At the DFT-HSE06 level, GaZnCuSe3 (Cm) shows a calculated energy band gap of 1.19 eV. At the DFT (LDA) level, 4H-germanium (+1% strain applied along the [0001] axis) shows an energy relative to the unstrained structure of 1.040 meV atom⁻¹ and a uniaxial stress σ (positive in tension) of 1.453 GPa. At the r2SCAN+rVV10 level, Tl3SmSb2Se6 (C2/m) shows a mean atoms-in-molecules (AIM) charge on Tl of 0.55 e, a mean atoms-in-molecules (AIM) charge on Sm of 1.84 e, a mean atoms-in-molecules (AIM) charge on Sb of 1.05 e and a mean atoms-in-molecules (AIM) charge on Se of -0.93 e. At the DFT-r2SCAN level, Pd4HfCa3 (P4/mmm) shows a principal component of the electric field gradient at the hafnium site of 13.3 ×10²¹ V/m², an EFG asymmetry parameter η at the Hf site of 0.00, a magnitude of the Hf quadrupole coupling constant of 1084 MHz and a maximum hafnium nuclear quadrupole resonance (NQR) frequency of 232 MHz. According to DFT-r2SCAN, Ga9Sr5 (R-3m) has a volume of 23.9 Å3/atom. According to r2SCAN+rVV10, C12H12N10NiO4S2 (P-1) has a single-crystal elastic constant C11 of 23.4 GPa, a single-crystal elastic constant C12 of 12.5 GPa, a single-crystal elastic constant C13 of 13.7 GPa, a single-crystal elastic constant C22 of 30.8 GPa, a single-crystal elastic constant C23 of 15.5 GPa and a single-crystal elastic constant C33 of 34.6 GPa. At the r2SCAN+rVV10 level, neutral V_Ge in α-germanium(II) telluride (R3m) (Ge-rich regime) shows an energy of formation of 0.16 eV. At the DFT-r2SCAN level, Ag2MnV2Se6 (C2/m) shows an E_form of -0.64 eV/atom.